Calculated properties

C₁₂H₁₃IN₂O₄ in P2₁
functional: r2SCAN+rVV10
volume: 10.2 A^3/atom

Hf₄Ti₃Nb in Pmm2
functional: DFT (r2SCAN)
volume: 19.9 A^3/atom